* HgZn3S3Se [R3m]: B3LYP volume of the conventional unit cell (hexagonal axes) 556.2 Å³, number of formula units Z 3, volume per atom 23.18 Å³
* MoHg2P2S2 [P3m1]: r²SCAN+rVV10 cell volume 147.5 Å³, number of atoms in the cell 7
* Ga3NAsSb [Imm2]: DFT-r2SCAN cell volume V (12 atoms) 241.2 Å³
* KAmSe4 [P4/nbm]: r²SCAN+rVV10 unit-cell volume 325.6 Å³, number of formula units Z 2
* Pt3Te2Se4 [P3m1]: optB86b-vdW cell volume V 197.1 Å³, number of atoms in the cell 9
* Y4CNS2 [P2/m]: PET-MAD-S 1.6 (machine-learned potential) conventional cell volume 147.1 Å³, number of formula units Z 1, volume per atom 18.39 Å³
* Cd2P2Se6 [R-3]: r²SCAN+rVV10 volume of the conventional unit cell (hexagonal axes) 745.2 Å³, number of formula units Z 3, volume per atom 24.84 Å³
* ScZrN2 [C2/m]: DFT-r2SCAN unit cell volume (8 atoms) 93.57 Å³